Simulation summary

| compound | symmetry | system | method | remark | result |
|---|---|---|---|---|---|
| Ag4Al | Immm | pressure: 15 GPa | r2SCAN | - | distance from Al to its farthest first-shell neighbor 2.831 Å; relative volume change -10.01 % |
| Ti6InSb | Pm-3 | - | r2SCAN | - | density 5.96 g/cm³; energy above the convex hull of competing phases 1 meV atom⁻¹; atomization energy per atom 4.45 eV atom⁻¹; Fermi-level density of states 0.67 per eV per atom |
| KCu2TaSe4 | Ama2 | - | HSE06 | - | computed min. direct gap 2.51 eV; computed E_gap with SO coupling 2.48 eV; computed direct gap Eg,dir with spin-orbit coupling included 2.48 eV |
| Cmcm ScGe2(010) on Fm-3m Rb2S(110) | - | - | r2SCAN+rVV10 | this method failed a lab check: work of separation | interface separation energy 0.87 J/m2 |
| Pd5SnSi | P4/mmm | - | r2SCAN | - | unscreened plasma frequency 3.5 eV; rms Fermi velocity 0.72 ×10⁶ m/s; D(EF) including both spins 0.15 per eV per atom; total e–ph coupling constant 0.13; electron–phonon transport coupling constant λtr 0.14; phonon energy at which the cumulative transport electron-phonon coupling reaches half its total 12 meV |
| C5H5CuIN3O2 | P21/c | - | r2SCAN+rVV10 | - | computed min. direct gap 0.45 eV; computed E_gap with SO coupling 0.39 eV |
| AcCdPO | R-3m | - | r2SCAN | - | κL along the highest-κ direction at 300 K (r2SCAN, BTE) 6.34 W/m·K |
| Sc3BiAs | P4/nmm | - | r2SCAN | - | modulus of elasticity in shear 46 GPa; elastic modulus (E) 114 GPa |
| Fe3Co3Si2 | R3m | - | r2SCAN+DMFT at 600 K with a fixed double counting, paramagnetic | - | PM-state E_gap (DMFT) 0.0 eV; largest equal-time local moment ⟨m_z²⟩^(1/2) from dynamical mean-field theory (DMFT) 2.69 μ_B; maximum single-axis long-lived local moment of the paramagnetic phase from DMFT 2.46 μ_B |
| AgGe2BO6 | C2/c | - | r2SCAN | - | Ag 4d orbital occupancy per atom 9.9; occupied Ag 4d band center relative to the valence band maximum -1.31 eV; Ge 4s orbital occupancy per atom 0.5; occupied Ge 4s band center relative to the valence band maximum -9.31 eV; Ge 4p orbital occupancy per atom 1.0; occupied Ge 4p band center relative to the valence band maximum -5.82 eV |
| NaGdMo2O8 | I-4 | - | r2SCAN + SOC | - | spin magnetization μ₀M 0.53 T |
| Tl2InCl5 | C2/c | - | r2SCAN+rVV10 | - | distance to the convex hull 18 meV atom⁻¹; atomization energy per atom 3.10 eV atom⁻¹; density 5.19 g/cm³; formation energy with SOC -1.310 eV atom⁻¹ |
| MgPt2 | C2/m | - | r2SCAN | - | imaginary part of the interband dielectric function at 0.5 eV 77; imaginary part of the interband dielectric function at 0.75 eV 68; imaginary part of the interband dielectric function at 1 eV 49; imaginary part of the interband dielectric function at 1.25 eV 33; imaginary part of the interband dielectric function at 1.5 eV 26; imaginary part of the interband dielectric function at 2 eV 18 |
| Nd2MoO4(SeO3)2 | P-1 | - | r2SCAN | - | electron density-of-states effective mass 9.4 m_e; effective density of states in the conduction band at 300 K 7.2e+20 per cm³; spacing of the two lowest CBs 0.01 eV; hole eff. mass 13 m_e; mh* (DOS) 11 m_e; effective density of states in the valence band at 300 K 8.6e+20 per cm³ |
| Hf4C3N | R-3m | - | r2SCAN | - | absorption cross section per particle volume (C_abs/V) for a small sphere immersed in water, 400 to 700 nm 13 μm²/μm³; absorption cross section per particle volume (C_abs/V) for a small sphere immersed in water, 700 to 1350 nm 13 μm²/μm³ |
| barium orthosilicate | I4/mmm | - | HSE06 | - | computed smallest valence-to-conduction band gap at the same k-point 4.733 eV |
| CdSbP | C2 | uniaxially strained by +0.5% along [100] | HSE06 | - | wavenumber of the lowest-lying optical phonon at the Brillouin zone centre (negative if imaginary) 50.75 1/cm |
| Zn3GaAlSe6 | R3 | Dy at the Zn position (DyZn) | r2SCAN with HSE06 band edges | 4f levels left out | (-/3-) transition level above the valence band 2.55 eV; (-/3-) transition level below the conduction band 0.03 eV |
| ZnSn2O5 | Cmcm | self-trapped hole | r2SCAN | - | polaron self-trapping energy 0.37 eV; energy level above the valence band maximum 0.98 eV; distortion energy E_dist 0.61 eV |
| ThRh2Ge2 | I4/mmm | - | r2SCAN | - | bulk resistivity times mean free path along the axis where the product is largest 17.9 ×10⁻¹⁶ Ω m² |
| TaWB2 | Amm2 | - | r2SCAN | - | bulk resistivity times mean free path along the axis where the product is largest 12.3 ×10⁻¹⁶ Ω m² |
| La4InSnN | Cmcm | - | r2SCAN | - | minimum La–N interatomic distance 2.51 Å; minimum La–Sn interatomic distance 3.24 Å; minimum La–In interatomic distance 3.41 Å |
| LaPd5P | P4/mmm | - | r2SCAN | - | absorption cross section per particle volume (C_abs/V) for a small sphere immersed in water, 400 to 700 nm 15 μm²/μm³; absorption cross section per particle volume (C_abs/V) for a small sphere immersed in water, 700 to 1350 nm 5.2 μm²/μm³ |
| LaMgNiGe2 | P4/nmm | - | r2SCAN | - | average net Bader charge per La atom 1.51 e; average net Bader charge per Mg atom 1.48 e; average net Bader charge per Ni atom -0.44 e; average net Bader charge per Ge atom -1.28 e |